Simulation summary

We ran PET-OMat-S (machine-learned potential) on ordered Sc0.25Ga0.5Al0.25N [P-4m2, #115] and found that its lowest Γ-point phonon frequency excluding acoustic modes (imaginary reported as negative) is 128.1 1/cm, its mean κ_lat (T = 300 K) is 59.83 W m⁻¹ K⁻¹, its κL perpendicular to c at room temperature is 72.97 W m⁻¹ K⁻¹, its lattice thermal conductivity parallel to c (300 K) is 33.55 W m⁻¹ K⁻¹ and its average κL at room temperature (isotopically pure) is 62.51 W m⁻¹ K⁻¹.
When Ti3VCN3 [P4mm, #99] is calculated with SevenNet-l3i5 (machine-learned potential), the lowest Γ-point phonon frequency excluding acoustic modes (imaginary reported as negative) is 146.0 1/cm.
We ran PET-OMAD-S+D3(BJ) (machine-learned potential) on Ga2AlNAs2 [I-4m2, #119] and found that its lowest Γ-point phonon frequency excluding acoustic modes (imaginary reported as negative) is 71.10 1/cm.
We ran PBEsol on Sn3STe2 [P-3m1] and found that its lowest Γ-point phonon frequency excluding acoustic modes (imaginary reported as negative) is 11.32 1/cm.
We ran vdW-DF-cx on delafossite CuGaO2 [R-3m] and found that its lowest Γ-point phonon frequency excluding acoustic modes (imaginary reported as negative) is 106.7 1/cm.
When CsCl-type TiRu (+1% (001) biaxial strain) is calculated with MACE-MPA-0 (machine-learned potential), the lowest Γ-point phonon frequency excluding acoustic modes (imaginary reported as negative) is 200.6 1/cm.
When AuCuSn2 [P-3m1, #164] is calculated with r²SCAN, the lowest Γ-point phonon frequency excluding acoustic modes (imaginary reported as negative) is 80.71 1/cm.
We ran PBEsol+D3(BJ) on antifluorite Mg2Si (-0.75% (001) biaxial strain) and found that its lowest Γ-point phonon frequency excluding acoustic modes (imaginary reported as negative) is 287.2 1/cm.